Computed values

RbNp₃O₉ in #6 by r2SCAN => magnetic moment 0.15 μB per atom
La₁₂Co₅S in #12 by r²SCAN+rVV10 => 3p orbital population per S atom (occupied states) 4.4, occupied S 3p band centre relative to E_F -4.52 eV
amorphous Si76Mg24 oxide by r²SCAN+rVV10 (remark: a learned potential made the glass; this method failed its lab check; its conductivities tend to be low) => Allen-Feldman thermal conductivity at 300 K 0.941 W/(m K), thermal diffusivity (300 K) 0.516 mm²/s
HfTi₆Sn₄ in #166, (101̄1) surface, 4.8-Å-thick slab by r2SCAN => avg. NN distance r_NN 2.636 angstrom, slab thickness between the outermost nuclei 2.839 angstrom, closest atom–atom distance 2.303 angstrom
Ga₆As₅Sb in #156 by GFN1-xTB (tight binding) => polycrystalline shear modulus in the Voigt-Reuss-Hill approximation 25.52 GPa, E_VRH 66.50 GPa, second-order elastic constant C11 90.32 GPa, second-order elastic constant C12 45.16 GPa, second-order elastic constant C13 29.15 GPa, second-order elastic constant C33 118.9 GPa
Na3Pa2ZrTe6 in C2/m by HSE06 => computed minimum direct band gap 0.37 eV
Fm-3m Al(111) on R-3m PdCoO2(0001) by r²SCAN+rVV10 => interfacial work of separation 6.12 J m-2, shortest interatomic distance across the interface 2.49 angstrom, contact potential difference Φ(Al) − Φ(PdCoO₂) -0.42 eV
FeGa in #221 by PBEsol => shear modulus of elasticity 92 GPa, Young modulus 239 GPa